cubic PbZrO₃, Pb 4f7/2 XPS peak by HSE06 → binding energy from the valence band top 135.30 eV
Cu₂SiS₃ (Cmc2₁, no. 36), S 2p XPS peak, reference: 2H-TaS2, in space group 194 by r2SCAN → binding energy from the valence band top 162.71 eV, binding energy shift 1.90 eV, initial state part of the shift 1.23 eV, screening part of the shift 0.67 eV
ordered CdTe₀.₅Se₀.₅ (P4̄m2, no. 115), Te 3d XPS peak, reference: NiTe2, in space group 164 by r2SCAN → binding energy from the valence band top 571.89 eV, binding energy shift -0.73 eV, initial state part of the shift -1.71 eV, screening part of the shift 0.97 eV
C9H15GdO12 (Cc), O 1s core level, reference: IrO2, in space group 136 by r2SCAN → binding energy from the valence band top 530.22 eV, binding energy shift 0.22 eV, initial state part of the shift -2.73 eV, screening part of the shift 2.96 eV
X2 phase Y₂SiO₅, Y 3d5/2 XPS peak by HSE06 → binding energy from the valence band top 153.37 eV
Sb8Se9S3 (P-1), Se 3d core level, reference: 2H-NbSe2, in space group 194 by r2SCAN → binding energy from the valence band top 53.22 eV, binding energy shift 0.12 eV, initial state part of the shift 0.00 eV, screening part of the shift 0.12 eV
SrNi₂S₄ (P2₁/m, no. 11), S 2p XPS peak, reference: 2H-TaS2, in space group 194 by r2SCAN → binding energy from the valence band top 161.54 eV, binding energy shift 0.73 eV, initial state part of the shift 0.50 eV, screening part of the shift 0.23 eV